Zr3NiO (zirconium nickel oxide) (Cmcm), -1% uniaxial strain along [100] by PBEsol+DMFT -> electronic specific heat coefficient Cel/T 8.375 mJ/(mol K²)
Ta2MoVC4 (tantalum molybdenum vanadium carbide) (Pmm2) by PBEsol+DMFT -> electronic specific heat coefficient Cel/T 15.704 mJ/(mol K²)
CaLa2Cu2O6 (calcium lanthanum copper oxide) (I4/mmm) by PBEsol+DMFT -> electronic specific heat coefficient Cel/T 28.64 mJ/(mol K²)
A15 triniobium germanide (Nb3Ge) by PBEsol+DMFT -> electronic specific heat coefficient Cel/T 18.660 mJ/(mol K²) [experiment: Sommerfeld coefficient 30.4 mJ/(mol K²) (A15)]
Ni4InGe3 (nickel indium germanide) (Im-3m), on the lattice of Ni4AlGe3 by PBEsol+DMFT -> electronic specific heat coefficient Cel/T 8.264 mJ/(mol K²)
Ti3Pt3Si2Ge (P-6) by PBEsol+DMFT -> electronic specific heat coefficient Cel/T 11.538 mJ/(mol K²)
ZrTiSi (zirconium titanium silicide) (P4/nmm) by PBEsol+DMFT -> electronic specific heat coefficient Cel/T 7.860 mJ/(mol K²)
intermetallic Ru2Ir (P-6m2) by PBEsol+DMFT (remark: doubtful: differences from other cells or methods may come from unequal k-meshes, smearings or other settings) -> electronic specific heat coefficient Cel/T 6.630 mJ/(mol K²)
TiCrSb (titanium chromium antimonide) (Pnma) by PBEsol+DMFT -> electronic specific heat coefficient Cel/T 22.215 mJ/(mol K²)
Zr6CuAs2 (zirconium copper arsenide), (10-10)-oriented film, about 13 Å thick (on the ordered crystal's own axes), with Ti for the outermost Zr by PBEsol+DMFT -> electronic specific heat coefficient Cel/T 18.558 mJ/(mol K²)
SmRuGe (samarium ruthenium germanide) (P4/nmm), (100) facet, 4.3 Å film by PBEsol+DMFT -> electronic specific heat coefficient Cel/T 9.126 mJ/(mol K²)
intermetallic Fe4PtNi (Cmmm) by PBEsol+DMFT -> electronic specific heat coefficient Cel/T 101.70 mJ/(mol K²)
HfNbTi2O8 (hafnium niobium titanium oxide) (Cmmm) by PBEsol+DMFT -> electronic specific heat coefficient Cel/T 32.77 mJ/(mol K²)
intermetallic Ni4Pt4Cu (I4/mmm), +1.5% biaxial strain in the (110) plane by PBEsol+DMFT -> electronic specific heat coefficient Cel/T 80.937 mJ/(mol K²)
FeSi2 (P4/mmm) by PBEsol+DMFT -> electronic specific heat coefficient Cel/T 2.568 mJ/(mol K²)
intermetallic ScNb2Mn3 (P4/mmm) by PBEsol+DMFT (remark: doubtful: the result may owe much to the strain of another method's geometry) -> electronic specific heat coefficient Cel/T 30.552 mJ/(mol K²)
intermetallic Mg3TaRh4 (R-3m) by PBEsol+DMFT -> electronic specific heat coefficient Cel/T 3.936 mJ/(mol K²)
FeB-type TiSi (Pnma) by PBEsol+DMFT -> electronic specific heat coefficient Cel/T 1.336 mJ/(mol K²)
Co3Sn2AgIn2 (R3m) by PBEsol+DMFT -> electronic specific heat coefficient Cel/T 30.840 mJ/(mol K²)
ordered VS0.5Se1.5 (Pmn21), +1.5% biaxial strain in the (001) plane by PBEsol+DMFT -> electronic specific heat coefficient Cel/T 17.469 mJ/(mol K²)
SrCo2Sb2 (strontium cobalt antimonide) (I4/mmm), (100) facet, 8.6 Å film by PBEsol+DMFT -> electronic specific heat coefficient Cel/T 36.690 mJ/(mol K²)
intermetallic ZrPd2In (P4/mmm) by PBEsol+DMFT -> electronic specific heat coefficient Cel/T 5.808 mJ/(mol K²)
intermetallic Ta2Pd (I4/mcm) by PBEsol+DMFT -> electronic specific heat coefficient Cel/T 8.121 mJ/(mol K²)
Ti2MoVN4 (titanium molybdenum vanadium nitride) (P3m1), on the lattice of Cr2MoVN4 by PBEsol+DMFT -> electronic specific heat coefficient Cel/T 11.640 mJ/(mol K²)